[r2SCAN+rVV10] cubic PrH2(111) deposited on orthorhombic PtSi(011): work of separation per unit area = 2.09 J/m², minimum atom–atom distance between film and substrate = 1.67 Å, Φ(PrH2) − Φ(PtSi) = -2.10 eV
[r2SCAN+rVV10] iridium ditelluride (P-3m1): mean imaginary part of the interband dielectric function from 800 to 2500 nm = 22
[r2SCAN0] inverse spinel nickel ferrite (Imma): calculated bandgap energy = 4.0 eV
[r2SCAN meta-GGA] Sc2MgIn (Cmcm): shortest Sc–In distance = 3.05 Å, shortest Sc–Mg distance = 3.08 Å